Simulation summary

We ran r2SCAN on MgO6SnTe (P321, No. 150) (calculated at 600 K) and found that its 100 × F_cubic/F_harmonic at classical thermal displacements is 18, its percent of heat-carrying phonon scattering due to four-phonon processes is 6 and its 100 × κ_C/(κ_P + κ_C) is 14.
We ran r2SCAN on Ca5(PO4)3F (P63/m) (at 300 K) and found that its 100 × F_cubic/F_harmonic at classical thermal displacements is 14.
We ran r2SCAN on CaCuO2 (Cmcm, No. 63) (calculated at 300 K) and found that its 100 × F_cubic/F_harmonic at classical thermal displacements is 17, its percent of heat-carrying phonon scattering due to four-phonon processes is 9 and its 100 × κ_C/(κ_P + κ_C) is 5.
When aluminum diboride (P6/mmm, No. 191) (calculated at 600 K) is calculated with r2SCAN, the 100 × F_cubic/F_harmonic at classical thermal displacements is 19, the percent of heat-carrying phonon scattering due to four-phonon processes is 12 and the 100 × κ_C/(κ_P + κ_C) is 3.